| Crystal | Space group | Functional | Remark | Result |
|---|---|---|---|---|
| SrVO3 | #194 | r2SCAN | - | unit-cell volume 462.8 Å³; number of formula units Z 8 |
| ordered Cs0.8Rb0.2Br | #71 | HSEsol | - | unit-cell volume (20 atoms) 908.0 Å³ |
| ScMgPt2 | #225 | PBEsol | - | unit-cell volume 262.1 Å³; number of formula units Z 4; volume per atom 16.38 Å³ |
| La3CuGa | P21/m | r2SCAN | - | unit-cell volume (10 atoms) 282.0 Å³ |
| Ac2SeTeH2 | P-3m1 | PBEsol | - | unit-cell volume (Z = 1) 136.3 Å³ |
| ReOsGaGe2 | #107 | r2SCAN+rVV10 | - | unit-cell volume (Z = 2) 142.4 Å³ |
| NaCr2S4 | #10 | PET-OMat-S (machine-learned potential) | - | unit-cell volume 140.3 Å³; number of formula units Z 1; volume per atom 20.04 Å³ |
| V3Mn6Zn2Cd | #65 | r2SCAN | doubtful | unit-cell volume 353.4 Å³; number of atoms in the cell 24 |
| α-Mg | - | EAM (force field) | - | unit-cell volume 45.56 Å³; number of atoms in the cell 2 |
| LaAlHfO5 | C2/c | PBE | - | unit-cell volume 444.8 Å³; number of formula units Z 4 |
| CuGeF6 | #148 | PBEsol | - | unit-cell volume (hexagonal axes, 24 atoms) 286.3 Å³ |
| ZnCd3SeTe3 | Amm2 | PBEsol | - | unit-cell volume 497.0 Å³; number of atoms in the cell 16 |
| SnGe4SeTe4 | R3m | PET-OMat-S (machine-learned potential) | - | unit-cell volume (hexagonal axes) 853.9 Å³; number of atoms in the cell 30 |
| GePSe | C2 | r2SCAN+rVV10 | - | unit-cell volume (24 atoms) 602.4 Å³ |
| Na6Mn2GaO3F7 | #156 | r2SCAN+U | - | unit-cell volume 237.7 Å³; number of atoms in the cell 19; volume per atom 12.51 Å³ |
| zinc-blende ZnS | F-43m | r2SCAN+D3(BJ) | - | unit-cell volume (8 atoms) 154.2 Å³; volume per atom 19.27 Å³ |
| MgCN2 | #166 | r2SCAN+rVV10 | - | unit-cell volume (hexagonal axes, Z = 3) 129.1 Å³ |
| Al3SiCN3 | #156 | r2SCAN | - | unit-cell volume 83.20 Å³; number of atoms in the cell 8 |
| SrSnO3 | #63 | PBEsol+D3 | - | unit-cell volume (Z = 4) 264.8 Å³; volume per atom 13.24 Å³ |
| Fr2ThI4Br2 | #139 | r2SCAN+rVV10 | - | unit-cell volume (Z = 2) 812.3 Å³ |
| AlB2-type VB2 | #191 | LDA | - | unit-cell volume (3 atoms) 22.61 Å³ |
| CuCoSCl | #24 | r2SCAN | - | unit-cell volume (Z = 4) 306.9 Å³ |
| Cu2CdGeSe4 | #121 | PBE | - | unit-cell volume (16 atoms) 382.7 Å³ |
| CsCuAs | #12 | PET-OMAD-S (machine-learned potential) | - | unit-cell volume 357.4 Å³; number of formula units Z 4 |